crystal	space group	theory	remark	result
rocksalt LiBr	-	DFT (PBE)	-	unit cell volume 167.1 Å³; number of atoms in the cell 8
BaCa2CdS4	Cmcm	r2SCAN+rVV10	-	unit cell volume 807.7 Å³; number of formula units Z 4; volume per atom 25.24 Å³
S5 Sc5 Se1	P-1	r2SCAN meta-GGA	-	unit cell volume (Z = 1) 216.0 Å³; volume per atom 19.63 Å³
Ge1 O4 Si1	P21	SevenNet-0 (machine-learned potential)	-	unit cell volume (12 atoms) 186.1 Å³; volume per atom 15.50 Å³
ZrRuCoIn	F-43m	HISS	-	unit cell volume (Z = 4) 250.6 Å³
I2 Sc2 Te1	R-3m	r2SCAN+D4	-	unit cell volume (hexagonal axes) 460.8 Å³; number of atoms in the cell 15
Ir1 Rh3	Pmmm	r2SCAN meta-GGA	-	unit cell volume 55.32 Å³; number of atoms in the cell 4
Mg1 Sb1 Sm1	I4/mmm	r2SCAN meta-GGA	-	unit cell volume 311.2 Å³; number of atoms in the cell 12
alpha-TeO2	P41212	r2SCAN0	-	unit cell volume 178.0 Å³; number of atoms in the cell 12
La8 Sb3 Se1 Te4	R-3m	r2SCAN+rVV10	-	unit cell volume (hexagonal axes) 1607 Å³; number of formula units Z 3
Al4 Mg1 O8 Sn1	C2/m	DFT (PBEsol)	-	unit cell volume 295.4 Å³; number of formula units Z 2
Al1 La5 Sn2	I4/mcm	r2SCAN meta-GGA	-	unit cell volume 1042 Å³; number of atoms in the cell 32
Sr12Bi11Cu12CmS36	Pm	r2SCAN meta-GGA	-	unit cell volume (72 atoms) 1639 Å³
Ag1 Au2 In1 Sb2	P-4m2	r2SCAN-L	-	unit cell volume 146.3 Å³; number of formula units Z 1
C3 Ge1 Si6	R3m	rev-vdW-DF2	doubtful: the cells may differ in a second way, such as a distortion that only some of them made, so their differences needn't come from the stated change	unit cell volume (hexagonal axes) 424.7 Å³; number of atoms in the cell 30; volume per atom 14.16 Å³
2H-GaP	-	GFN1-xTB (tight binding)	-	unit cell volume 90.13 Å³; number of formula units Z 2